Formula & Space group & Case & Functional & Lattice thermal conductivity along c at 300 K by the Boltzmann equation in PBEsol [W/(m K)] \\
\hline
monoclinic Cu2SiSe3 & #9 & temperature: 300 & DFT-PBEsol & 4.42 \\